Calculated properties

Al2 B9 Th2 in I4/mmm; r2SCAN, from the optical spectrum; plasma energy of the free electrons: 4.59 eV
Ag2 Al1 Ni1 in F-43m; DFT (r2SCAN); elastic constant C44: 44.66 GPa; Poisson's ratio (Hill average): 0.450
As7 Cl2 Ga9 S2 in Cmc21; vdW-DF3-opt2; volume: 24 Å³/atom
anti-CdI2-type Ti2O; DFT (r2SCAN); volume: 12 Å³/atom
magnesium-doped GaP with a dopant concentration of 10^17.35 cm⁻³, grown at 1000 °C and anion share 0.75; HSE (33% exact exchange) defect energies in mass action; log10 of the holes per cm³: 17.31
Lu2 N3 Y1 in Immm, (010) surface plane, film thickness 7.2 Å; DFT (PBE); surface ionization energy: 3.1 eV
Ca1 F6 Ti1 in Fm-3m; PBE0; formation energy: -3.8 eV/atom
Co1 F3 in Ccce; r2SCAN+U; formation energy: -2.1 eV/atom [measured: Co1 F3 (hexagonal, R-3c): formation enthalpy -789.9 kJ/mol (298 K)]